Calculated properties

NbCoGe (P4/nmm, tetragonal) | r2SCAN | shear modulus 99 GPa | Young's modulus 256 GPa
(112̄0) MnHgSeTe surface (P3m1, trigonal), 4.4 Å thick layer | HSE06 (remark: not the ground state; doubtful: this k-mesh is coarse for a metal) | surface electron affinity 3.71 eV
BaSiN₂ (Cmce, orthorhombic) | r2SCAN | mean surface energy of the equilibrium shape 0.93 J/m² | share of the equilibrium shape on its main form of face 50 % | flatness of the equilibrium shape 2.26 | elongation of the equilibrium shape 1.16 | sphericity of the equilibrium shape 0.80 | formation energy of a 5 nm particle -1.240 eV per atom
rock salt scandium phosphide | PBEsol | shear modulus (Hill average) 66.74 GPa | Young's modulus (Hill average) 165.0 GPa | elastic constant C11 240.4 GPa | elastic constant C12 36.12 GPa | elastic constant C44 49.87 GPa | highest zone-centre vibration of the computed cell 331.5 cm⁻¹
Li₂CoOS (Pmma, orthorhombic) | r2SCAN | density 3.51 g/cm³ | energy above competing phases 86 meV/atom
Ta₂NbCN₂ (Amm2, orthorhombic) | PBEsol | bulk modulus 310 GPa
Sc₄OsC₅ (Pmmm, orthorhombic) | r2SCAN | density 5.86 g/cm³ | cohesive energy 6.59 eV/atom | states at Fermi level 0.45 per eV per atom
YMnPO (P4/nmm, tetragonal), double counting: following, kelvin: 600 | PBEsol+DMFT at 600 K, paramagnetic | gap of the paramagnet by DMFT 0.3 eV | paramagnet's largest lasting local moment along one axis by DMFT 4.1 μB | largest instantaneous local moment along one axis by DMFT 4.24 μB